{"formula": "SrAgZn", "sg": "C2/m", "xc": "r2SCAN meta-GGA", "energy above hull [meV/atom]": 17, "cohesive energy [eV/atom]": 2.31, "states at Fermi level [per eV per atom]": 0.58, "unenhanced Sommerfeld coefficient [mJ/(mol K²)]": 4.11, "density [g/cm³]": 5.88}
{"formula": "tetragonal GaIn4Mg4", "sg": "I4/mmm", "xc": "r2SCAN meta-GGA", "energy above hull [meV/atom]": 70, "cohesive energy [eV/atom]": 2.21, "states at Fermi level [per eV per atom]": 0.34, "unenhanced Sommerfeld coefficient [mJ/(mol K²)]": 7.11, "density [g/cm³]": 5.11}